First-principles data

formula & symmetry & case & theory & remark & result \\
\hline
LaYBC2 & I4mm, #107 & (100) surface plane, 5.6-Å-thick slab & HSE12 & doubtful: it includes the strain energy of another functional's geometry & surface energy 1.69 J/m² \\
NaMnCl4 & C2/c & (10-1) surface & r2SCAN+rVV10 & - & surface ionization energy 7.80 eV \\
SrLaON & P4/mmm, #123 & - & r2SCAN & - & energy above hull 41 meV/atom; cohesive energy 5.55 eV/atom; density 5.93 g/cm³ \\
CsYTe4 & I4/mcm, #140 & (110) surface plane & r2SCAN+rVV10 & - & surface energy 0.44 J/m² \\